## PtPdGeSi (No. 31)
MACE-MPA-0 (machine-learned potential) results
unit cell volume (8 atoms): 126.3 Å³
volume per atom: 15.79 Å³

## LiNb₈O₁₀ (No. 141)
DFT (r2SCAN) results
volume of the unit cell (76 atoms): 940.9 Å³
volume per atom: 12.38 Å³